{"compound": "Mo4AsP3", "space_group": "Pm", "method": "optPBE-vdW", "unit cell volume [Å³]": 123.1, "number of formula units Z": 1}
{"compound": "NaAlP2S6", "space_group": "Fdd2", "method": "DFT-r2SCAN", "unit cell volume (Z = 8) [Å³]": 1886, "volume per atom [Å³]": 23.57}
{"compound": "LiNiCl4", "space_group": "P-1", "method": "r2SCAN+U+rVV10", "unit cell volume [Å³]": 118.0, "number of formula units Z": 1}
{"compound": "GeAs", "space_group": "R-3m", "method": "r2SCAN+rVV10", "unit cell volume (hexagonal axes) [Å³]": 288.7, "number of atoms in the cell": 12}
{"compound": "Pt2BiSn", "space_group": "P-6m2", "method": "DFT-r2SCAN", "unit cell volume [Å³]": 86.45, "number of formula units Z": 1}
{"compound": "GaAlN2", "space_group": "Cm", "method": "PET-OMat-S+D3(BJ) (machine-learned potential)", "unit cell volume [Å³]": 262.8, "number of formula units Z": 6, "volume per atom [Å³]": 10.95}
{"compound": "V6SnSi", "space_group": "Pm-3", "method": "DFT-HSE06", "unit cell volume [Å³]": 109.9, "number of formula units Z": 1}
{"compound": "Nb2WTa5", "space_group": "Imm2", "method": "DFT-r2SCAN", "unit cell volume [Å³]": 283.5, "number of formula units Z": 2}